{"compound": "chalcopyrite lithium indium ditelluride", "method": "r²SCAN and r²SCAN+rVV10", "highest polar longitudinal optical phonon frequency [cm⁻¹]": 334}